Calculated properties

At the r²SCAN level, Ag2PdIrF8 (space group P-1, #2) shows a computed least direct gap of 0.39 eV.

According to r2SCAN+rVV10, C8H6N4 (space group P-1, #2) has a computed least direct gap of 3.50 eV.